DFT results

ordered Mg0.75Zn0.25O (Pmmm, no. 47), Li on the Zn site (LiZn), in the growth that favours it most
functional: r2SCAN with HSE06 band edges
remark: further charges may be stable
E_form at the VBM (q = 0): 0.82 eV
E_form at the VBM (q = -1): 1.61 eV

InGa2As3 (Cc, no. 9), Mg on the In site (MgIn), in the growth that favours it most
functional: r2SCAN+rVV10 with HSE06 band edges
E_form at the VBM (q = 0): 0.85 eV
E_form at the VBM (q = -1): 0.87 eV

wurtzite-derived Mg2SbN3, Li on the Mg site (LiMg), in equilibrium with the phases into which the crystal would decompose
functional: r2SCAN with HSE06 band edges
remark: further charges may be stable
E_form at the VBM (q = +1): 1.55 eV
E_form at the VBM (q = 0): 2.39 eV
E_form at the VBM (q = -1): 3.41 eV

Au3NbTe4 (P-43m), interstitial H, in the growth that favours it most
functional: r2SCAN+rVV10 with HSE06 band edges
E_form at the VBM (q = +1): 1.41 eV
E_form at the VBM (q = 0): 1.88 eV
E_form at the VBM (q = -1): 2.13 eV

Sr2Ge2Se5 (P21/c), Br on Se's site, site 4e at 0.32 0.51 0.29, in the growth that favours it most
functional: r2SCAN+rVV10 with HSE06 band edges
remark: further charges may be stable
E_form at the VBM (q = +1): -0.90 eV
E_form at the VBM (q = -1): 2.85 eV

CaMg3GeN4 (Cm, no. 8), O on the N site (ON), site 2a at 0.73 0 0.33, in equilibrium with the phases into which the crystal would decompose
functional: r2SCAN with HSE06 band edges
remark: further charges may be stable
E_form at the VBM (q = -1): 3.96 eV

InAlSb2 (I-42d), O on Sb's site, in the growth that favours it most
functional: r2SCAN+rVV10 with HSE06 band edges
remark: further charges may be stable
E_form at the VBM (q = +1): 2.63 eV
E_form at the VBM (q = 0): 3.24 eV
E_form at the VBM (q = -1): 3.41 eV

InSiS3 (C2/m, no. 12), As on the S site (AsS), site 4i at 0.43 0 0.74, in the growth that favours it most
functional: r2SCAN+rVV10 with HSE06 band edges
E_form at the VBM (q = +3): 0.38 eV
E_form at the VBM (q = +2): 0.76 eV
E_form at the VBM (q = +1): 0.61 eV
E_form at the VBM (q = 0): 1.31 eV
E_form at the VBM (q = -1): 2.18 eV

LiBa2ReN4 (P21/m), N vacancy, site 2e at 0.37 0.25 0.03, in the growth that favours it most
functional: r2SCAN with HSE06 band edges
remark: further charges may be stable
E_form at the VBM (q = +1): -1.99 eV

PrInO3 (Pnma), Pr vacancy, in the growth that favours it most
functional: r2SCAN with HSE06 band edges
E_form at the VBM (q = +3): 3.70 eV
E_form at the VBM (q = +1): 3.74 eV
E_form at the VBM (q = -1): 6.22 eV
E_form at the VBM (q = -2): 7.31 eV
E_form at the VBM (q = -3): 8.92 eV

Hg2As3Br (C2/c, no. 15), Br-site vacancy (VBr), in the growth that favours it most
functional: r2SCAN+rVV10 with HSE06 band edges
E_form at the VBM (q = +1): -0.37 eV
E_form at the VBM (q = 0): 1.08 eV

monoclinic BIT, interstitial Ti (Ti_{i}), in the growth that favours it most
functional: r2SCAN with HSE06 band edges
remark: further charges may be stable
E_form at the VBM (q = +4): -6.38 eV
E_form at the VBM (q = +3): -3.48 eV

low-temperature monoclinic bismuth orthophosphate, C on the O site (CO), site 4e at 0.35 0.6 0.04, in the growth that favours it most
functional: r2SCAN with HSE06 band edges
remark: further charges may be stable
E_form at the VBM (q = +4): -6.27 eV
E_form at the VBM (q = +3): -3.08 eV
E_form at the VBM (q = +2): -0.59 eV
E_form at the VBM (q = +1): 1.67 eV
E_form at the VBM (q = 0): 4.12 eV
E_form at the VBM (q = -1): 6.86 eV

Sr3AlP3 (Cmce, no. 64), interstitial P (P_{i}), in the growth that favours it most
functional: r2SCAN+rVV10 with HSE06 band edges
E_form at the VBM (q = -1): 3.08 eV

KCa4(BO3)3 (Ama2, no. 40), N on the O site (NO), site 8c at 0.03 0.4 0.29, in the growth that favours it most
functional: r2SCAN with HSE06 band edges
E_form at the VBM (q = +1): 1.68 eV
E_form at the VBM (q = 0): 2.23 eV
E_form at the VBM (q = -1): 4.75 eV

Ba2(BO3)Br (P-3m1, no. 164), interstitial H (H_{i}), in the growth that favours it most
functional: r2SCAN with HSE06 band edges
E_form at the VBM (q = +1): -1.06 eV
E_form at the VBM (q = 0): 2.88 eV
E_form at the VBM (q = -1): 5.01 eV

scandium carbodiimide (R-3c, no. 167), P on the N site (PN), in equilibrium with the phases into which the crystal would decompose
functional: r2SCAN with HSE06 band edges
remark: further charges may be stable
E_form at the VBM (q = +2): 1.12 eV
E_form at the VBM (q = +1): 2.31 eV
E_form at the VBM (q = 0): 3.86 eV

SrSi7N10 (Pc, no. 7), Al on the Si site (AlSi), site 2a at 0.1 0.38 0.36, in the growth that favours it most
functional: r2SCAN with HSE06 band edges
remark: further charges may be stable
E_form at the VBM (q = 0): 1.77 eV
E_form at the VBM (q = -1): 3.06 eV

strontium dihydroxide (Pnma, no. 62), H-site vacancy (VH), site 4c at 0.41 0.25 0.19, in the growth that favours it most
functional: r2SCAN with HSE06 band edges
E_form at the VBM (q = +1): -0.37 eV
E_form at the VBM (q = 0): 1.31 eV
E_form at the VBM (q = -1): 3.68 eV

Zn4B6O13 (I-43m), B vacancy, in the growth that favours it most
functional: r2SCAN with HSE06 band edges
E_form at the VBM (q = +1): 4.33 eV
E_form at the VBM (q = 0): 6.16 eV
E_form at the VBM (q = -1): 8.53 eV
E_form at the VBM (q = -2): 11.40 eV
E_form at the VBM (q = -3): 15.22 eV

Mg2Sn2As3P (C2), Li on Mg's site, in the growth that favours it most
functional: r2SCAN+rVV10 with HSE06 band edges
E_form at the VBM (q = 0): 1.49 eV
E_form at the VBM (q = -1): 1.53 eV

zinc hexafluorostannate (R-3, no. 148), interstitial F (F_{i}), in the growth that favours it most
functional: r2SCAN with HSE06 band edges
E_form at the VBM (q = +1): 1.17 eV
E_form at the VBM (q = 0): 2.33 eV
E_form at the VBM (q = -1): 4.72 eV

dicalcium hexaborate (P21/c, no. 14), interstitial H (H_{i}), in the growth that favours it most
functional: r2SCAN with HSE06 band edges
E_form at the VBM (q = +1): -1.88 eV
E_form at the VBM (q = -1): 5.71 eV

TiGeTe6 (C2/m, no. 12), Br on the Te site (BrTe), site 4i at 0.35 0 0.98, in the growth that favours it most
functional: r2SCAN+rVV10 with HSE06 band edges
remark: further charges may be stable
E_form at the VBM (q = +1): 0.31 eV
E_form at the VBM (q = -1): 1.39 eV
E_form at the VBM (q = -3): 2.54 eV

Rb2YScTe4 (P2/m, no. 10), Rb on the Y site (RbY), in the growth that favours it most
functional: r2SCAN+rVV10 with HSE06 band edges
remark: further charges may be stable
E_form at the VBM (q = -1): 2.67 eV
E_form at the VBM (q = -2): 2.99 eV

Mg2CdS3 (Fdd2), Cd vacancy, in the growth that favours it most
functional: r2SCAN with HSE06 band edges
remark: further charges may be stable
E_form at the VBM (q = +4): 0.78 eV
E_form at the VBM (q = +3): 0.82 eV
E_form at the VBM (q = +2): 1.01 eV
E_form at the VBM (q = +1): 2.37 eV
E_form at the VBM (q = 0): 3.13 eV
E_form at the VBM (q = -1): 3.97 eV

BaZnPF (P4/nmm), interstitial H, in the growth that favours it most
functional: r2SCAN with HSE06 band edges
E_form at the VBM (q = +1): 0.47 eV
E_form at the VBM (q = 0): 1.68 eV
E_form at the VBM (q = -1): 3.48 eV

Y4C7 (P21/c, no. 14), P on the C site (PC), site 4e at 0.21 0.12 0.95, in the growth that favours it most
functional: r2SCAN with HSE06 band edges
E_form at the VBM (q = +1): -0.58 eV
E_form at the VBM (q = 0): 0.59 eV

PtTeSe4 (C2/m, no. 12), Pt-site vacancy (VPt), in the growth that favours it most
functional: r2SCAN+rVV10 with HSE06 band edges
remark: further charges may be stable
E_form at the VBM (q = +2): 1.54 eV
E_form at the VBM (q = +1): 1.40 eV
E_form at the VBM (q = 0): 0.56 eV
E_form at the VBM (q = -1): 1.13 eV
E_form at the VBM (q = -2): 1.28 eV
E_form at the VBM (q = -4): 1.88 eV

YScO2Se (P21/m), Se vacancy, in the growth that favours it most
functional: r2SCAN with HSE06 band edges
remark: further charges may be stable
E_form at the VBM (q = +2): -1.62 eV
E_form at the VBM (q = +1): -0.02 eV
E_form at the VBM (q = 0): 2.33 eV

orthorhombic lutetium molybdate, interstitial Mo (Mo_{i}), in the growth that favours it most
functional: r2SCAN with HSE06 band edges
E_form at the VBM (q = -1): 10.50 eV
E_form at the VBM (q = -2): 16.25 eV

ordered MoSe0.5S1.5 (P3m1, no. 156), S-site vacancy (VS), site 1b at 1/3 2/3 0.88, in the growth that favours it most
functional: r2SCAN+rVV10 with HSE06 band edges
E_form at the VBM (q = 0): 1.80 eV
E_form at the VBM (q = -1): 2.62 eV
E_form at the VBM (q = -2): 4.18 eV